Computed values

BaCdO2 (Pnma); r2SCAN shifted to the HSE06 gap; refractive index at long wavelengths 2.09; electronic permittivity 4.35; refractive index at 589 nm 2.18; birefringence at long wavelengths 0.021; birefringence at 589 nm 0.020; onset of direct absorption at 1 per μm 2.74 eV
CdVSbO6 (P-31c); r2SCAN shifted to the HSE06 gap; refractive index at long wavelengths 2.30; electronic permittivity 5.30; refractive index at 589 nm 2.46; birefringence at long wavelengths 0.151; birefringence at 589 nm 0.165; Abbe number 9.6
Zn2CoTeO6 (C2/c); r2SCAN+U shifted to the HSE06 gap; refractive index at long wavelengths 1.96; electronic permittivity 3.85; refractive index at 589 nm 2.02; birefringence at long wavelengths 0.060; birefringence at 589 nm 0.062; onset of direct absorption at 1 per μm 3.37 eV
RbGaUCl6 (P-31c); r2SCAN+U shifted to the HSE06 gap; refractive index at long wavelengths 1.70; electronic permittivity 2.88; refractive index at 589 nm 1.73; birefringence at long wavelengths 0.051; birefringence at 589 nm 0.061; Abbe number 26
KAg2YF6 (R3); r2SCAN shifted to the HSE06 gap; refractive index at long wavelengths 1.52; electronic permittivity 2.30; refractive index at 589 nm 1.53; birefringence at long wavelengths 0.003; birefringence at 589 nm 0.003; Abbe number 61
SrCuNi2F8 (Cmmm); r2SCAN+U shifted to the HSE06 gap; refractive index at long wavelengths 1.48; electronic permittivity 2.19; refractive index at 589 nm 1.49; birefringence at long wavelengths 0.056; birefringence at 589 nm 0.060; Abbe number 75
NaUI6 (C2); r2SCAN+U shifted to the HSE06 gap; refractive index at long wavelengths 2.13; electronic permittivity 4.55; refractive index at 589 nm 2.22; birefringence at long wavelengths 0.004; birefringence at 589 nm 0.411; onset of direct absorption at 1 per μm 1.85 eV
Cs4K2BiAs (P-6m2); r2SCAN shifted to the HSE06 gap with spin–orbit coupling; refractive index at long wavelengths 2.78; electronic permittivity 7.72; refractive index at 589 nm 1.86; birefringence at long wavelengths 0.074; birefringence at 589 nm 0.303; onset of direct absorption at 1 per μm 0.70 eV